First-principles data

We ran a learned potential on Ni$_2$Ga$_3$ [P$\bar{3}$m1, trigonal] and found that its lowest two-atom swap energy from a machine-learned potential (MLIP-relaxed cells, no DFT relaxation) is 1.85 eV and its energy above the parent crystal of the most favorable other chemical ordering, from a machine-learning interatomic potential in cells optimized by it and not by DFT (smallest cells, or any if clearly below the parent) is 307 meV/atom.